According to r2SCAN+rVV10, PbPoSe₃ (space group R3m) has a cell volume V (hexagonal axes, Z = 3) of 438.9 Å³.
According to PET-MAD-S 1.6 (machine-learned potential), barium tungsten selenide (Ba₃WSe₆) (space group Fm3̄m) has a cell volume V (Z = 4) of 1310 Å³.
According to SevenNet-0 (machine-learned potential), CaIrO3-type MgGeO₃ has a cell volume V (20 atoms) of 188.5 Å³.
At the r2SCAN+rVV10 level, strontium magnesium chromium nitride (SrMg₂CrN₄) (space group Pmn2₁) shows a cell volume V (Z = 2) of 216.3 Å³.
At the PBEsol level, silver manganese tin sulfide (Ag₂MnSnS₄) (space group I4̄2m) shows a cell volume V of 361.4 Å³ and a number of atoms in the cell of 16.
At the SevenNet-l3i5 (machine-learned potential) level, GeSi₅C₆ (space group P3m1) shows a cell volume V of 129.5 Å³, a number of atoms in the cell of 12 and a volume per atom of 10.79 Å³.
At the r2SCAN+D3(BJ) level, scandium hafnium oxide (Sc₂Hf₂O₇) (space group Fd3̄m) shows a cell volume V (Z = 8) of 1044 Å³ and a volume per atom of 11.86 Å³.
At the LDA level, intermetallic Ni₃Al (space group Pmmn) shows a cell volume V (Z = 2) of 85.07 Å³.
According to PBE0, 1T-TiTe₂ (space group P3̄m1) has a cell volume V (3 atoms) of 87.51 Å³.
According to r2SCAN, cadmium mercury zinc selenide (CdHg₂Zn₂Se₅) (space group I4̄m2) has a cell volume V (20 atoms) of 530.2 Å³.
At the r2SCAN level, CsK2YNb2O8 (space group P-3m1) shows a cell volume V (14 atoms) of 258.2 Å³ and a volume per atom of 18.44 Å³.
At the r2SCAN level, hafnium tantalum niobium silicide (HfTaNbSi₆) (space group P2) shows a cell volume V (Z = 1) of 134.4 Å³.
According to r2SCAN+D3(BJ), TiWS4 (space group Cm) has a cell volume V of 220.2 Å³ and a number of atoms in the cell of 12.
According to PET-OMat-S (machine-learned potential), V9Ir (space group C2/m) has a cell volume V (20 atoms) of 268.7 Å³ and a volume per atom of 13.44 Å³.
According to r2SCAN, scandium indium aluminum nitride (Sc₂InAlN₄) (space group Pm) has a cell volume V of 107.9 Å³ and a number of atoms in the cell of 8.
According to r2SCAN+U, manganese oxide (Mn₃O₄) (space group C2/m) has a cell volume V of 312.5 Å³ and a number of formula units Z of 4.